DFT-PBEsol run on Sn2SbNbO6 (space group Pmm2, no. 25) finished: unit cell volume (10 atoms) = 148.6 Å³